Simulation summary

r2SCAN+rVV10 predicts that Fe (110) on a zircon-type ZrSiO₄ (100) substrate (remark: this method failed a lab check: a work of adhesion's change between two substrates) has a work of separation of 1.28 J/m2, an interfacial work of adhesion (bounded above by 2γ of the metal) of 1.28 J/m2 and a Young–Dupré contact angle of 123 degrees.
r2SCAN+rVV10 predicts that the CdSnP₂ (101)/GaSb (110) interface has a work of separation of 0.88 J/m2, a minimum interfacial distance of 2.32 Å and an interface dipole Δ of -0.01 eV.
r2SCAN+rVV10 gives the Ru₇B₃ (101̄0)/InTaO₄ (010) interface (remark: this method failed a lab check: work of separation) a work of separation of 1.77 J/m2.
r2SCAN+rVV10 predicts that the ZrSiO₄ (110)/BaAgSb (101̄0) interface has a work of separation of 0.35 J/m2, a minimum interfacial distance of 2.31 Å and an interface dipole Δ of 0.24 eV.
r2SCAN+rVV10 gives Fd-3m HfW2(100) on I-4 ZnGa2S4(100) (remark: this method failed a lab check: work of separation) a work of separation of 3.34 J/m2.
r2SCAN+rVV10 predicts that Tl (0001) on a Re-terminated rhenium diboride-type ReB₂ (0001) substrate has a work of separation of 2.17 J/m2, an interfacial work of adhesion (bounded above by 2γ of the metal) of 0.94 J/m2, a Young–Dupré contact angle of 0 degrees and a separation between the metal and substrate slabs of 2.52 Å.
r2SCAN+rVV10 predicts that the LiC (011)/RhF₃ (011̄2) interface has a work of separation of 2.07 J/m2, a minimum interfacial distance of 1.75 Å and an interface dipole Δ of -3.52 eV.
r2SCAN+rVV10 gives Rh (111) on a N-terminated δ-MoN-type MoN (112̄0) substrate a work of separation of 2.53 J/m2, an interfacial work of adhesion (bounded above by 2γ of the metal) of 2.53 J/m2, a Young–Dupré contact angle of 93.1 degrees and a separation between the metal and substrate slabs of 0.993 Å.
r2SCAN+rVV10 gives the ZnSnAs₂ (110)/MgMoO₄ (110) interface a work of separation of 0.288 J/m2, a minimum interfacial distance of 2.29 Å and an interface dipole Δ of 0.397 eV.
r2SCAN+rVV10 gives P63/mmc Co(0001) on P-421m AgYTe2(101) (remark: this method failed a lab check: work of separation) a work of separation of 1.69 J/m2.
r2SCAN+rVV10 gives the GaP (110)/Cu₂O (110) interface a work of separation of 1.06 J/m2, a minimum interfacial distance of 2.15 Å and an interface dipole Δ of 0.27 eV.
r2SCAN+rVV10 predicts that the cubic ZrO₂ (110)/ZnAl₂S₄ (110) interface has a work of separation of 0.97 J/m2, a minimum interfacial distance of 1.69 Å and an interface dipole Δ of -0.29 eV.
r2SCAN+rVV10 predicts that the TiO₂ (112) (I4₁/amd)/triclinic HfZrO₄ (001) [baddeleyite (001)] interface has a work of separation of 2.33 J/m2, a minimum interfacial distance of 1.92 Å and an interface dipole Δ of 0.399 eV.
r2SCAN+rVV10 predicts that the Sr₂TiO₄ (001)/TiO₂ (112) (I4₁/amd) interface has a work of separation of 0.80 J/m2, a minimum interfacial distance of 2.47 Å and an interface dipole Δ of -1.34 eV.
r2SCAN+rVV10 gives Pbcn BiVO4(010) on Pca21 HfO2(100) a work of separation of 2.02 J/m2, a minimum interfacial distance of 2.27 Å and an interface dipole Δ of -0.67 eV.
r2SCAN+rVV10 gives Pd (001) on a B-type pentoxide-type Ta₂O₅ (100) substrate (remark: this method failed a lab check: a work of adhesion's change between two substrates) a work of separation of 1.19 J/m2, an interfacial work of adhesion (bounded above by 2γ of the metal) of 1.19 J/m2 and a Young–Dupré contact angle of 116 degrees.
r2SCAN+rVV10 gives the Cu₃Al (100)/MgBe₂N₂ (0001) interface (remark: this method failed a lab check: work of separation) a work of separation of 0.75 J/m2.
r2SCAN+rVV10 predicts that the AlInP₂ (112) [zincblende (110)]/Ge (110) interface, lattice match 2 has a work of separation of 2.15 J/m2, a minimum distance across the interface of 2.36 Å and an interface dipole Δ of -0.22 eV.
r2SCAN+rVV10 gives the Ta₂Se₃ (101̄)/RuGe (110) interface (remark: this method failed a lab check: work of separation) a work of separation of 0.763 J/m2.
r2SCAN+rVV10 gives the B₆As (101̄1)/NiSi₃P₄ (102) interface a work of separation of 3.09 J/m2, a minimum interfacial distance of 1.97 Å and an interface dipole Δ of 0.43 eV.
r2SCAN+rVV10 predicts that NiAl (110) on a rock salt-type LiCl (110) substrate (remark: this method failed a lab check: a work of adhesion's change between two substrates) has a work of separation of 0.39 J/m2, an interfacial work of adhesion (bounded above by 2γ of the metal) of 0.39 J/m2 and a Young–Dupré contact angle of 144 degrees.
r2SCAN+rVV10 gives Im-3m W(110) on P42/nmc ZrO2(100) (remark: this method failed a lab check: work of separation) a work of separation of 1.96 J/m2.
r2SCAN+rVV10 predicts that the CoPt (101)/LuIr₂ (111) interface has a work of separation of 4.19 J/m2, a minimum interfacial distance of 2.68 Å and a contact potential difference Φ(CoPt) − Φ(LuIr₂) of 1.14 eV.
r2SCAN+rVV10 predicts that the FeCo (110)/Cs₂PtCl₆ (110) interface (remark: this method failed a lab check: work of separation) has a work of separation of 1.33 J/m2.
r2SCAN+rVV10 predicts that P-31m Ta2N(0001) on 4H SiC(10-10), fit 2 (remark: this method failed a lab check: work of separation) has a work of separation of 4.56 J/m2.
r2SCAN+rVV10 gives Fm-3m LaSe(100) on I4/mmm Pa(101) a work of separation of 1.58 J/m2, a minimum interfacial distance of 2.93 Å and a contact potential difference Φ(LaSe) − Φ(Pa) of -1.29 eV.
r2SCAN+rVV10 predicts that the Y₂C₃ (110)/BiSe₂ (100) interface (remark: this method failed a lab check: work of separation) has a work of separation of 2.70 J/m2.
r2SCAN+rVV10 gives Ag(111) on WO3(−101) (monoclinic tungsten trioxide structure) (remark: this method failed a lab check: a work of adhesion's change between two substrates) a work of separation of 0.66 J/m2, an interfacial work of adhesion (bounded above by 2γ of the metal) of 0.66 J/m2 and a Young–Dupré contact angle of 118 degrees.
r2SCAN+rVV10 gives the Cs₂HgO₂ (101)/CaF₂ (111) interface a work of separation of 0.16 J/m2, a minimum interfacial distance of 3.04 Å and an interface dipole Δ of -0.54 eV.
r2SCAN+rVV10 gives the GaF₃ (011̄2)/TeO₃ (011̄2) interface, lattice match 2 a work of separation of 2.42 J/m2, a minimum interfacial distance of 1.86 Å and an interface dipole Δ of 0.452 eV.
r2SCAN+rVV10 gives the GeS (001)/Mg₃Nb₆O₁₁ (112̄0) interface a work of separation of 1.50 J/m2, a minimum interfacial distance of 1.91 Å and an interface dipole Δ of 0.55 eV.
r2SCAN+rVV10 gives Al(111) on AlF3(01−12) (rhombohedral trifluoride structure) (remark: this method failed a lab check: a work of adhesion's change between two substrates) a work of separation of 0.500 J/m2, an interfacial work of adhesion (bounded above by 2γ of the metal) of 0.498 J/m2 and a Young–Dupré contact angle of 121 degrees.